{"formula": "NiCdF6", "sg": "R-3", "case": "-2% uniaxial strain along [0001]", "xc": "PBEsol", "hole eff. mass (directional harmonic avg.) [m_e]": 4.221, "E(ε) − E(0) [meV per atom]": 0.756, "stress along the uniaxial loading direction (positive for tension) [GPa]": -0.930}
{"formula": "InSbF6", "sg": "C2/m", "xc": "r²SCAN", "remark": "doubtful", "hole eff. mass (directional harmonic avg.) [m_e]": 1.254}
{"formula": "ZrPbO4", "sg": "I41md", "xc": "r²SCAN", "hole eff. mass (directional harmonic avg.) [m_e]": 1.881}
{"formula": "C12H12S4", "sg": "P2_1/c", "xc": "LDA", "hole eff. mass (directional harmonic avg.) [m_e]": 0.736}
{"formula": "Na3Mn2BiO6", "sg": "C2", "xc": "EV93", "remark": "doubtful", "hole eff. mass (directional harmonic avg.) [m_e]": 1.959}
{"formula": "MgCdSn2As4", "sg": "I-4", "xc": "r²SCAN", "hole eff. mass (directional harmonic avg.) [m_e]": 0.123}
{"formula": "Ga5In3P8", "sg": "P3m1", "xc": "r²SCAN", "hole eff. mass (directional harmonic avg.) [m_e]": 0.309}
{"formula": "CdPb4Te2Se3", "sg": "Cm", "xc": "PBEsol", "remark": "doubtful: the gap is so narrow that the bands may be inverted", "hole eff. mass (directional harmonic avg.) [m_e]": 0.353}
{"formula": "IrAlF6", "sg": "R-3", "xc": "LDA", "remark": "doubtful", "hole eff. mass (directional harmonic avg.) [m_e]": 6.862}
{"formula": "HgZnSSe", "sg": "P6_3mc", "xc": "GLLB-SC", "hole eff. mass (directional harmonic avg.) [m_e]": 0.194}
{"formula": "CaMgYTaO6", "sg": "F-43m", "xc": "PBEsol", "hole eff. mass (directional harmonic avg.) [m_e]": 1.115}
{"formula": "MgIn2SiN4", "sg": "I-42m", "xc": "r²SCAN", "hole eff. mass (directional harmonic avg.) [m_e]": 1.140}
{"formula": "Li2CdI4", "sg": "Cmmm", "xc": "OFR2", "remark": "doubtful", "hole eff. mass (directional harmonic avg.) [m_e]": 1.027}
{"formula": "Ti2N2O", "sg": "Cmc2_1", "xc": "r²SCAN", "remark": "doubtful", "hole eff. mass (directional harmonic avg.) [m_e]": 2.061}
{"formula": "Ba2InPO6", "sg": "Fm-3m", "xc": "PBEsol", "remark": "doubtful", "hole eff. mass (directional harmonic avg.) [m_e]": 1.235}
{"formula": "BiSbSeTe2", "sg": "P2/m", "xc": "r2SCAN+rVV10", "hole eff. mass (directional harmonic avg.) [m_e]": 0.136}
{"formula": "MgZn3SeSTe2", "sg": "Pm", "xc": "PBEsol", "hole eff. mass (directional harmonic avg.) [m_e]": 0.262, "shear modulus (VRH average) [GPa]": 22.19, "Young's modulus (Voigt–Reuss–Hill average) [GPa]": 58.46, "Voigt-Reuss-Hill Poisson ratio ν_VRH": 0.317, "polycrystalline longitudinal sound velocity [km/s]": 4.141}
{"formula": "Sr2CN2F2", "sg": "P-3m1", "xc": "GLLB-SC", "remark": "doubtful", "hole eff. mass (directional harmonic avg.) [m_e]": 6.787}
{"formula": "carbon dioxide (CO2)", "sg": "P6_222", "xc": "TASK", "remark": "doubtful", "hole eff. mass (directional harmonic avg.) [m_e]": 1.786}
{"formula": "K3MgCuBiO6", "sg": "C2", "xc": "PBEsol", "remark": "doubtful: the gap is so narrow that the bands may be inverted", "hole eff. mass (directional harmonic avg.) [m_e]": 5.936}
{"formula": "bcc argon", "xc": "TASK", "remark": "doubtful", "hole eff. mass (directional harmonic avg.) [m_e]": 4.713}
{"formula": "ZnMn2TiO6", "sg": "R3", "case": "(0001) plane strained biaxially by -0.75%", "xc": "r²SCAN", "remark": "doubtful", "hole eff. mass (directional harmonic avg.) [m_e]": 2.582}
{"formula": "SnPt2Se6", "sg": "P-31m", "case": "free-standing 2D crystal, 1-layer-thick film", "xc": "r2SCAN+D3(BJ)", "remark": "doubtful", "hole eff. mass (directional harmonic avg.) [m_e]": 0.697}
{"formula": "indium(II) sulfide (InS)", "sg": "Pnnm", "xc": "r2SCAN+D4", "hole eff. mass (directional harmonic avg.) [m_e]": 0.457, "median energy of optical transitions [eV]": 4.582}